{"formula": "Zr4TiFe5", "sg": "P4/mmm", "xc": "r2SCAN meta-GGA", "average interband ε₂ between 800 and 2500 nm": 21}
{"formula": "TaVSn", "sg": "I4mm, #107", "xc": "r2SCAN meta-GGA", "average interband ε₂ between 800 and 2500 nm": 30}
{"formula": "Fe₅Pt", "sg": "Cmmm, #65", "xc": "r2SCAN meta-GGA", "average interband ε₂ between 800 and 2500 nm": 31}
{"formula": "Sr2SnSb4", "sg": "P-4m2", "xc": "r2SCAN+rVV10", "average interband ε₂ between 800 and 2500 nm": 9.5}
{"formula": "Sr2MgIr4Ga3", "sg": "P-4m2", "xc": "r2SCAN meta-GGA", "average interband ε₂ between 800 and 2500 nm": 34}
{"formula": "CaCu₂Al₃", "sg": "P6/mmm, #191", "xc": "r2SCAN meta-GGA", "average interband ε₂ between 800 and 2500 nm": 24}
{"formula": "BaPd2Bi", "sg": "Pmmn", "xc": "r2SCAN+rVV10", "average interband ε₂ between 800 and 2500 nm": 13}
{"formula": "La₂Au₃ZnGe₄", "sg": "P4̄m2, #115", "xc": "r2SCAN meta-GGA", "average interband ε₂ between 800 and 2500 nm": 34}
{"formula": "CaLa₂Pt₉", "sg": "R3̄m, #166", "xc": "r2SCAN meta-GGA", "average interband ε₂ between 800 and 2500 nm": 42}
{"formula": "ZrPd₂", "sg": "I4/mmm, #139", "xc": "r2SCAN meta-GGA", "average interband ε₂ between 800 and 2500 nm": 23}
{"formula": "Ag₂AuSbTe₄", "sg": "P2/m, #10", "xc": "r2SCAN+rVV10", "average interband ε₂ between 800 and 2500 nm": 37}
{"formula": "Rh₃SbTe", "sg": "Pmc2₁, #26", "xc": "r2SCAN meta-GGA", "average interband ε₂ between 800 and 2500 nm": 31}
{"formula": "Pd₂GaAl", "sg": "P2₁, #4", "xc": "r2SCAN meta-GGA", "average interband ε₂ between 800 and 2500 nm": 32}
{"formula": "MgIrPtB", "sg": "Amm2, #38", "xc": "r2SCAN meta-GGA", "average interband ε₂ between 800 and 2500 nm": 17}
{"formula": "Sc₄In₃Al", "sg": "P4/mmm, #123", "xc": "r2SCAN meta-GGA", "average interband ε₂ between 800 and 2500 nm": 26}
{"formula": "Zr₂NiAu₃Al₂", "sg": "P3m1, #156", "xc": "r2SCAN meta-GGA", "average interband ε₂ between 800 and 2500 nm": 23}
{"formula": "La3Ni2Si3", "sg": "Cmcm", "xc": "r2SCAN meta-GGA", "average interband ε₂ between 800 and 2500 nm": 30}
{"formula": "Ni₂PtAu", "sg": "P4/nmm, #129", "xc": "r2SCAN meta-GGA", "average interband ε₂ between 800 and 2500 nm": 45}
{"formula": "NiAu6Zn5", "sg": "Immm", "xc": "r2SCAN meta-GGA", "average interband ε₂ between 800 and 2500 nm": 37}
{"formula": "Ba2CdAl7", "sg": "P-4m2", "xc": "r2SCAN meta-GGA", "average interband ε₂ between 800 and 2500 nm": 30}
{"formula": "Sc₂AgSn", "sg": "P4/mmm, #123", "xc": "r2SCAN meta-GGA", "average interband ε₂ between 800 and 2500 nm": 23}
{"formula": "Y₄BiSb₂Se", "sg": "P2/m, #10", "xc": "r2SCAN+rVV10", "average interband ε₂ between 800 and 2500 nm": 3.1}
{"formula": "ZrPt₉Sb₂", "sg": "P4/mmm, #123", "xc": "r2SCAN meta-GGA", "average interband ε₂ between 800 and 2500 nm": 33}
{"formula": "B2 MgTl", "xc": "r2SCAN meta-GGA", "average interband ε₂ between 800 and 2500 nm": 24}
{"formula": "Sc₄NiAu₂Zn", "sg": "R3̄m, #166", "xc": "r2SCAN meta-GGA", "average interband ε₂ between 800 and 2500 nm": 23}
{"formula": "Y₂Cu₃ZnGe₄", "sg": "P4̄m2, #115", "xc": "r2SCAN meta-GGA", "average interband ε₂ between 800 and 2500 nm": 24}
{"formula": "CaIrZnGe₂", "sg": "I4̄m2, #119", "xc": "r2SCAN meta-GGA", "average interband ε₂ between 800 and 2500 nm": 30}
{"formula": "PrPd₂As₂", "sg": "I4/mmm, #139", "xc": "r2SCAN meta-GGA", "average interband ε₂ between 800 and 2500 nm": 28}
{"formula": "4H-Au", "sg": "P63/mmc", "xc": "r2SCAN meta-GGA", "average interband ε₂ between 800 and 2500 nm": 3.0}
{"formula": "PdAuZn", "sg": "I4mm, #107", "xc": "r2SCAN meta-GGA", "average interband ε₂ between 800 and 2500 nm": 37}
{"formula": "Y₃Zn₉Si₂", "sg": "Immm, #71", "xc": "r2SCAN meta-GGA", "average interband ε₂ between 800 and 2500 nm": 41}
{"formula": "C40 TaSi₂", "sg": "P6₄22, #181", "xc": "r2SCAN meta-GGA", "average interband ε₂ between 800 and 2500 nm": 15}